- LiScF4 (I41/a): r2SCAN meta-GGA density ρ 3.42 g/cm^3, formation energy with respect to competing phases -9 meV atom⁻¹, cohesive energy 5.42 eV/atom